Computed values

AgSnF8 (C2/c) was studied in DFT-r2SCAN, where its total magnetic moment equals 0.00 μB per formula unit.
Within r2SCAN+rVV10, trigonal Cs3Tl2Br9 (cesium thallium bromide) (P-3m1) is found to have a magnetic moment per formula unit of 0.00 μB.
Within DFT-HSE06, Ba2MnSi3 (Fmmm) (remark: another spin order may be lower) is found to have a magnetic moment per formula unit of 4.2 μB.
trigonal In2(CN2)3 (P-31m) was studied in DFT-r2SCAN, where its net moment equals 0.00 μB per formula unit.
Ba7PSe5 (Cmcm) was studied in r2SCAN+rVV10, where its net moment per formula unit equals 0.00 μB.
orthorhombic LiTaCo2B8 (lithium tantalum cobalt boride) (Amm2) was studied in DFT-r2SCAN, where its magnetic moment per formula unit equals 0.00 μB.
monoclinic CTeO5 (P21/c) was studied in DFT-r2SCAN, where its net magnetic moment equals 0.00 μB/formula unit.
orthorhombic CsMgPdF5 (cesium magnesium palladium fluoride) (Imma) was studied in r2SCAN+rVV10, where its magnetic moment equals 0.00 μB/formula unit.